{"compound": "YNi4Rh", "space_group": "Cmmm", "method": "r2SCAN meta-GGA", "Ni–Ni nearest-neighbor distance [Å]": 2.40, "shortest Ni–Rh distance [Å]": 2.51, "shortest Y–Ni distance [Å]": 2.83}
{"compound": "CsN3S2O4", "space_group": "No. 14", "method": "r2SCAN meta-GGA", "N–N nearest-neighbor distance [Å]": 1.15, "shortest S–O distance [Å]": 1.46, "shortest Cs–O distance [Å]": 3.15}
{"compound": "La-Co compound La3Co4", "space_group": "No. 71", "method": "r2SCAN meta-GGA", "Co–Co nearest-neighbor distance [Å]": 2.28, "shortest La–Co distance [Å]": 3.02}
{"compound": "titanium tantalum selenide (TiTaSe)", "space_group": "No. 129", "method": "r²SCAN+rVV10", "shortest Ti–Se distance [Å]": 2.59, "shortest Ta–Se distance [Å]": 2.74}
{"compound": "cesium gallium neptunium bromide (Cs2GaNpBr6)", "space_group": "No. 12", "method": "r²SCAN+rVV10", "shortest Np–Br distance [Å]": 2.88, "shortest Ga–Br distance [Å]": 2.99, "shortest Cs–Br distance [Å]": 3.58}
{"compound": "Rb2IrCl2F4", "space_group": "C2/m", "method": "r2SCAN meta-GGA", "shortest Ir–F distance [Å]": 1.94, "shortest Ir–Cl distance [Å]": 2.34, "shortest Rb–F distance [Å]": 2.91}
{"compound": "KZnPO4", "space_group": "No. 33", "method": "r2SCAN meta-GGA", "shortest P–O distance [Å]": 1.53, "shortest Zn–O distance [Å]": 1.93, "shortest K–O distance [Å]": 2.70}
{"compound": "rubidium potassium iridium oxide (Rb2K2IrO4)", "space_group": "No. 12", "method": "r2SCAN meta-GGA", "shortest Ir–O distance [Å]": 1.92, "shortest K–O distance [Å]": 2.75, "shortest Rb–O distance [Å]": 2.77}
{"compound": "Ba2PaIrS6", "space_group": "Fm-3m", "method": "r2SCAN meta-GGA", "shortest Ir–S distance [Å]": 2.36, "shortest Pa–S distance [Å]": 2.58, "shortest Ba–S distance [Å]": 3.50}
{"compound": "AgCuHgSiSe4", "space_group": "I-4", "method": "r2SCAN meta-GGA", "shortest Si–Se distance [Å]": 2.30, "shortest Cu–Se distance [Å]": 2.41, "shortest Ag–Se distance [Å]": 2.63, "shortest Hg–Se distance [Å]": 2.72}
{"compound": "Mn2Ti3W(PO4)6", "space_group": "R3", "method": "r²SCAN+U", "shortest P–O distance [Å]": 1.50, "shortest Ti–O distance [Å]": 1.87, "shortest W–O distance [Å]": 2.07, "shortest Mn–O distance [Å]": 2.20}
{"compound": "Sc6PdSn2", "space_group": "P-62m", "method": "r2SCAN meta-GGA", "shortest Sc–Pd distance [Å]": 2.71, "shortest Sc–Sn distance [Å]": 3.06}
{"compound": "La-Ni compound La3Ni4", "space_group": "No. 63", "method": "r2SCAN meta-GGA", "Ni–Ni nearest-neighbor distance [Å]": 2.47, "shortest La–Ni distance [Å]": 2.72}
{"compound": "cerium nickel germanide (CeNi2Ge2)", "space_group": "No. 139", "method": "r2SCAN meta-GGA", "shortest Ni–Ge distance [Å]": 2.36, "shortest Ce–Ni distance [Å]": 3.19}
{"compound": "BaSrMg2Ge2", "space_group": "P4mm", "method": "r2SCAN meta-GGA", "shortest Mg–Ge distance [Å]": 2.82, "shortest Sr–Ge distance [Å]": 3.39, "shortest Ba–Ge distance [Å]": 3.43}
{"compound": "Re3S4Br", "space_group": "No. 14", "method": "r2SCAN meta-GGA", "shortest Re–S distance [Å]": 2.38, "shortest Re–Br distance [Å]": 2.62}
{"compound": "rubidium gold oxide (Rb5AuO2)", "space_group": "No. 63", "method": "r²SCAN+rVV10", "shortest Rb–O distance [Å]": 2.61, "shortest Rb–Au distance [Å]": 3.45}
{"compound": "Ti2BiN", "space_group": "P63/mmc", "method": "r2SCAN meta-GGA", "shortest Ti–N distance [Å]": 2.13, "shortest Ti–Bi distance [Å]": 2.99}
{"compound": "KCuAsO4", "space_group": "No. 82", "method": "r²SCAN+U", "shortest As–O distance [Å]": 1.69, "shortest Cu–O distance [Å]": 1.94, "shortest K–O distance [Å]": 2.65}
{"compound": "Sr-Mg-Rh compound SrMg3Rh", "space_group": "No. 11", "method": "r2SCAN meta-GGA", "shortest Mg–Rh distance [Å]": 2.61, "shortest Sr–Rh distance [Å]": 3.08}
{"compound": "Ca2Ge3O8", "space_group": "No. 12", "method": "r2SCAN meta-GGA", "shortest Ge–O distance [Å]": 1.87, "shortest Ca–O distance [Å]": 2.27}
{"compound": "La7IrPt4", "space_group": "Cm", "method": "r2SCAN meta-GGA", "shortest La–Ir distance [Å]": 2.87, "shortest La–Pt distance [Å]": 2.94}
{"compound": "thallium platinum rhodium selenide (Tl2PtRh2Se6)", "space_group": "No. 12", "method": "r²SCAN+rVV10", "shortest Rh–Se distance [Å]": 2.50, "shortest Pt–Se distance [Å]": 2.52, "shortest Tl–Se distance [Å]": 3.18}
{"compound": "Na3MnCr3O8", "space_group": "R-3m", "method": "r²SCAN+U", "shortest Mn–O distance [Å]": 1.92, "shortest Cr–O distance [Å]": 2.00, "shortest Na–O distance [Å]": 2.35}
{"compound": "magnesium nickel silicide (MgNi6Si6)", "space_group": "No. 191", "method": "r2SCAN meta-GGA", "Si–Si nearest-neighbor distance [Å]": 2.34, "shortest Ni–Si distance [Å]": 2.36, "shortest Mg–Si distance [Å]": 2.63}
{"compound": "Ba-Sr-Au compound Ba3SrAu4", "space_group": "No. 229", "method": "r2SCAN meta-GGA", "shortest Ba–Au distance [Å]": 3.42, "shortest Sr–Au distance [Å]": 3.42}
{"compound": "AcNF", "space_group": "No. 12", "method": "r2SCAN meta-GGA", "N–N nearest-neighbor distance [Å]": 1.46, "shortest Ac–N distance [Å]": 2.47, "shortest Ac–F distance [Å]": 2.61}
{"compound": "In-Sn-Bi compound InSnBi", "space_group": "No. 160", "method": "r²SCAN+rVV10", "shortest Sn–Bi distance [Å]": 3.07, "shortest In–Sn distance [Å]": 3.14}
{"compound": "V-Rh-Pt compound V2RhPt", "space_group": "No. 65", "method": "r2SCAN meta-GGA", "shortest V–Pt distance [Å]": 2.69, "shortest V–Rh distance [Å]": 2.69}
{"compound": "Ca3RhN3", "space_group": "P63/m", "method": "r2SCAN meta-GGA", "shortest Rh–N distance [Å]": 1.90, "shortest Ca–N distance [Å]": 2.44}
{"compound": "lithium samarium erbium selenide (Li4SmEr3Se8)", "space_group": "No. 166", "method": "r2SCAN meta-GGA", "shortest Li–Se distance [Å]": 2.80, "shortest Er–Se distance [Å]": 2.83, "shortest Sm–Se distance [Å]": 2.89}
{"compound": "Li3CuF6", "space_group": "Pna21", "method": "r2SCAN meta-GGA", "shortest Li–F distance [Å]": 1.86, "shortest Cu–F distance [Å]": 1.87}